Computed values

Crystal, Space group, Case, Theory, Result
S4SnSr2, Ama2, n-type conduction, r²SCAN + SOC, highest power factor over relaxation time (300 K) 2.5 ×10¹⁰ W/(m K² s); highest power factor over relaxation time (600 K) 5.2 ×10¹⁰ W/(m K² s); highest power factor over relaxation time (900 K) 6.7 ×10¹⁰ W/(m K² s)
BLa3O3S3, P-1, p-type carriers, HSE06 + SOC, highest power factor over relaxation time (300 K) 4.9 ×10¹⁰ W/(m K² s); highest power factor over relaxation time (600 K) 11 ×10¹⁰ W/(m K² s); highest power factor over relaxation time (900 K) 17 ×10¹⁰ W/(m K² s)
Bi2F4O, C2/c, n-type conduction, HSE06 + SOC, highest power factor over relaxation time (300 K) 8.8 ×10¹⁰ W/(m K² s); highest power factor over relaxation time (600 K) 15 ×10¹⁰ W/(m K² s); highest power factor over relaxation time (900 K) 18 ×10¹⁰ W/(m K² s)
La2O7SbY, Imma, n-type conduction, HSE06 + SOC, highest power factor over relaxation time (300 K) 2.9 ×10¹⁰ W/(m K² s); highest power factor over relaxation time (600 K) 7.8 ×10¹⁰ W/(m K² s); highest power factor over relaxation time (900 K) 14 ×10¹⁰ W/(m K² s)
BaYAuTe2Se, Cmcm, electrons, HSE06 + SOC, "highest power factor over relaxation time (with a coefficient of at least 100 microvolt per K, 600 K) 12 ×10¹⁰ W/(m K² s)"
AgLaSnTe3, P2_1/m, p-type carriers, HSE06 + SOC, highest power factor over relaxation time (300 K) 3.5 ×10¹⁰ W/(m K² s); highest power factor over relaxation time (600 K) 8.7 ×10¹⁰ W/(m K² s); highest power factor over relaxation time (900 K) 14 ×10¹⁰ W/(m K² s)
Cs3As2Cl9, P-3m1, holes, r²SCAN + SOC, highest power factor over relaxation time (300 K) 5.1 ×10¹⁰ W/(m K² s); highest power factor over relaxation time (600 K) 11 ×10¹⁰ W/(m K² s); highest power factor over relaxation time (900 K) 15 ×10¹⁰ W/(m K² s)
ordered Mg0.4Cd0.2Zn0.4S, I-4m2, n-type conduction, r²SCAN + SOC, highest power factor over relaxation time (300 K) 1.9 ×10¹⁰ W/(m K² s); highest power factor over relaxation time (600 K) 5.3 ×10¹⁰ W/(m K² s); highest power factor over relaxation time (900 K) 8.9 ×10¹⁰ W/(m K² s)